Computed values

| Formula | Space group | Method | Remark | Result |
|---|---|---|---|---|
| ordered Zr<sub>0.5</sub>Ti<sub>1.5</sub>N | Amm2 | HISS | - | unit cell volume (12 atoms) 155.0 Å³ |
| TiMnPt<sub>2</sub> | I4/mmm | r2SCAN | - | unit cell volume (8 atoms) 120.2 Å³; volume per atom 15.02 Å³ |
| Rb<sub>2</sub>LiIrCl<sub>6</sub> | I4/m | LDA | - | unit cell volume (Z = 2) 438.1 Å³ |
| La<sub>4</sub>In<sub>2</sub>O | I4/mmm | r2SCAN+D3(BJ) | - | unit cell volume (Z = 2) 417.3 Å³; volume per atom 29.81 Å³ |
| CdAlSbTe | Pmn2<sub>1</sub> | r2SCAN | - | unit cell volume 256.1 Å³; number of formula units Z 2 |
| ordered Ga<sub>0.75</sub>Al<sub>0.25</sub>P | P-4m2 | r2SCAN | - | unit cell volume 162.7 Å³; number of atoms in the cell 8 |
| GeSiO4 | P3121 | r2SCAN | - | unit cell volume 234.9 Å³; number of formula units Z 3 |
| TlAlPAs | Cc | PET-OMat-S (machine-learned potential) | - | unit cell volume (16 atoms) 410.2 Å³ |
| TaVZr<sub>2</sub>C<sub>2</sub>N<sub>2</sub> | Pm | SevenNet-l3i5 (machine-learned potential) | - | unit cell volume (8 atoms) 93.66 Å³; volume per atom 11.71 Å³ |
| AlPb<sub>2</sub>TaO<sub>6</sub> | Fm-3m | r2SCAN | - | unit cell volume 483.0 Å³; number of formula units Z 4; volume per atom 12.08 Å³ |
| BaMg<sub>4</sub>Ge<sub>3</sub> | P4/mmm | r2SCAN | - | unit cell volume (8 atoms) 187.4 Å³ |
| YLuZnIn | I4/mmm | r2SCAN+rVV10+SOC | - | unit cell volume 370.6 Å³; number of atoms in the cell 16 |
| Zr<sub>15</sub>N<sub>16</sub> | P-6m2 | r2SCAN | - | unit cell volume (Z = 1) 384.4 Å³ |
| AgMn2AlO4 | I-42m | HSE06 | not the ground state | unit cell volume 208.4 Å³; number of atoms in the cell 16 |
| Ti<sub>6</sub>Fe<sub>2</sub>Co<sub>3</sub>Ir | I4mm | MACE-MPA-0 (machine-learned potential) | - | unit cell volume 325.4 Å³; number of atoms in the cell 24 |
| cubic SrZrO3 | Pm-3m | rigid-ion Morse (force field) | - | unit cell volume 71.92 Å³; number of formula units Z 1 |
| ordered SrW<sub>0.5</sub>Mo<sub>0.5</sub>O<sub>3</sub> | Fm-3m | SevenNet-l3i5 (machine-learned potential) | - | unit cell volume 553.4 Å³; number of atoms in the cell 40 |
| Ni<sub>2</sub>Al | I4/mmm | HSE06 | - | unit cell volume (Z = 2) 67.59 Å³ |
| titanium monosilicide (TiSi) | P4/mmm | PET-MAD-S 1.6 (machine-learned potential) | - | unit cell volume (Z = 1) 28.73 Å³ |
| ordered PtSe<sub>1.25</sub>S<sub>0.25</sub>Te<sub>0.5</sub> | P1 | r2SCAN+D3(BJ) | - | unit cell volume (12 atoms) 258.0 Å³ |
| MnCo<sub>3</sub>PbGa<sub>3</sub> | R3 | PBEsol | - | unit cell volume (hexagonal axes, Z = 3) 332.6 Å³ |
| Ti<sub>2</sub>WCu | Fm-3m | r2SCAN | - | unit cell volume 239.5 Å³; number of atoms in the cell 16 |
| NiIn<sub>2</sub>Bi<sub>2</sub> | I4mm | LDA | - | unit cell volume 233.8 Å³; number of atoms in the cell 10 |
| Sr<sub>3</sub>Si<sub>4</sub> | Immm | r2SCAN | - | unit cell volume 356.3 Å³; number of atoms in the cell 14 |